Calculated properties

Within r2SCAN+rVV10, AlPb2CsCl8 [P-1] is found to have a Cl 3p orbital occupancy per atom of 5.5 and a Cl 3p-band center vs. VBM (occupied states) of -1.79 eV. Electrons in HgAg2SiSe2S2 [C2] was studied in HSE06 + spin-orbit coupling, where its Seebeck coefficient S at T = 300 K and doping concentration 1e+18 cm⁻³ equals -277 μV/K, its Seebeck coefficient S at T = 300 K and doping concentration 1e+19 cm⁻³ equals -111 μV/K and its Seebeck coefficient S at T = 300 K and doping concentration 1e+20 cm⁻³ equals -31 μV/K. Substitutional Li on the Mg site in WMg3O6 [R-3] was studied in r2SCAN with HSE06 band edges, where its (0/-) level relative to the valence band maximum equals 1.44 eV and its (0/-) level's depth below the conduction band minimum equals 3.37 eV. Within HSE, the F 1s core level of MnSrSbF [P4/nmm] is found to have a core-level binding energy referenced to the VBM of 683.91 eV. Within GGA-PBEsol, Mg2Si [Fm-3m] ((001) plane strained biaxially by +2%) is found to have a minimum optical phonon frequency ω_min at the Γ point (imaginary modes negative) of 238.9 cm^-1. Within DD-RSH-CAM, a Na-site vacancy in ordered K1.5Na0.5ThO3 [C2/c] (remark: further charges may be stable) is found to have a (0/-) level relative to the valence band maximum of 1.79 eV and a (0/-) level's depth below the conduction band minimum of 5.27 eV. Within r2SCAN+rVV10, F-43m AlP(110) on R-3 ZnSnF6(01-12) is found to have a W_sep of 1.05 J/m², a shortest distance across the interface of 1.79 angstrom and a dipole potential step across the interface of -1.42 eV. Zn2Rh3Ca [P6/mmm] was studied in r²SCAN, where its plasma energy equals 3.78 eV, its rms electron group velocity at EF equals 3.33 ×10⁵ m/s, its ρλ equals 13.8 ×10⁻¹⁶ Ω m², its smallest intraband plasma frequency equals 3.66 eV, its max. plasma freq. equals 4.01 eV and its resistivity scaling figure of merit ρλ for the best axis equals 13.3 ×10⁻¹⁶ Ω m².